trigonal V6C5 by r²SCAN -> net moment 0.00 μB/formula unit
Ba1 S4 Sb1 Y1 (Pnma) by HSEsol -> net moment 0.00 μB/formula unit
Fe1 Mn2 O6 Sb1 (R3) by r2SCAN+U -> net moment 5.0 μB/formula unit
As4 Cs2 Ni2 O11 (P1) by r2SCAN+U -> net moment 0.00 μB/formula unit
Al1 Bi1 Ir1 O6 (P-31c) by r²SCAN -> net moment 0.00 μB/formula unit
La1 Mn1 Si2 (Cmcm) by HSE (remark: other calculations of this phase find no net moment) -> net moment 3.94 μB/formula unit
Be7 Mg1 P16 Si8 (P-4) by LAK -> net moment 0.00 μB/formula unit
Mn2 Sb1 (P4/nmm) by LDA (remark: not the ground state) -> net moment 5.32 μB/formula unit
Be1 O3 Si1 (Aem2) by GGA-PBEsol -> net moment 0.00 μB/formula unit
Au1 Pb1 Y1 (F-43m) by LDA -> net moment 0.00 μB/formula unit
Mg5Ag9 (Cm) by r²SCAN -> net moment 0.00 μB/formula unit
Ag1 F7 Ir1 K1 (C2/c) by r²SCAN -> net moment 0.00 μB/formula unit
Ca1 F6 Li1 Ti1 (Cc) by r2SCAN+U -> net moment 1.00 μB/formula unit
Cu3 Ti2 (I4/mmm) by r²SCAN (remark: the magnetic order is undecided) -> net moment 0.00 μB/formula unit
Co2 Ge2 Th1 (I4/mmm) by GGA-PBE -> net moment 1.31 μB/formula unit
Cl2 F2 In1 Na1 (P2/c) by r2SCAN+rVV10 -> net moment 0.00 μB/formula unit